Within r2SCAN+rVV10, Ba3La3YTe8 [R-3m] is found to have a plasma frequency of 2.59 eV, a rms Fermi velocity of 5.50 ×10⁵ m/s, a resistivity times mean free path of 40.5 ×10⁻¹⁶ Ω m², a lowest plasma frequency of 2.57 eV, a highest plasma frequency of 2.60 eV and a resistivity times mean free path along best axis of 40.2 ×10⁻¹⁶ Ω m².